TiS2 in R-3m, Mg interstitial defect by a hydrogen-like model (on r2SCAN+rVV10's band mass) (remark: a hydrogen-like estimate) => defect's donor level, below the conduction-band bottom 0.00 eV, defect's deepest level, from the nearer band edge 0.02 eV
In2Se5 in C2/m, Mn at the In position by r2SCAN+rVV10, against HSE06's band edges => defect's donor level, below the conduction-band bottom 1.25 eV, defect's acceptor level, above the valence-band top 0.28 eV, defect's deepest level, from the nearer band edge 0.28 eV
Sr12Al14O33 in I-4, Mn at the Al position by r2SCAN, against HSE06's band edges => defect's donor level, below the conduction-band bottom 1.94 eV, defect's acceptor level, above the valence-band top 2.50 eV, defect's deepest level, from the nearer band edge 0.89 eV
Li2Be2O3 in P4_32_12, O-site vacancy by r2SCAN, against HSE06's band edges => defect's donor level, below the conduction-band bottom 3.45 eV, defect's deepest level, from the nearer band edge 3.76 eV
ordered Zr0.75Ti0.25O2 in I-42m, N interstitial defect by r2SCAN, against HSE06's band edges => defect's donor level, below the conduction-band bottom 3.05 eV, defect's acceptor level, above the valence-band top 2.37 eV, defect's deepest level, from the nearer band edge 2.37 eV
rhombohedral LaAlO3 in R-3c, Zn interstitial defect by r2SCAN, against HSE06's band edges => defect's donor level, below the conduction-band bottom 0.53 eV, defect's acceptor level, above the valence-band top 4.94 eV, defect's deepest level, from the nearer band edge 1.02 eV
Cu2CdSnSe3S in Cm, H interstitial defect by a hydrogen-like model (on r2SCAN's band mass) (remark: a hydrogen-like estimate) => defect's donor level, below the conduction-band bottom 0.01 eV, defect's deepest level, from the nearer band edge 0.01 eV
CsK2Au3Sb2 in R-3m, Si interstitial defect by r2SCAN+rVV10, against HSE06's band edges => defect's donor level, below the conduction-band bottom 0.81 eV, defect's acceptor level, above the valence-band top 1.27 eV, defect's deepest level, from the nearer band edge 0.54 eV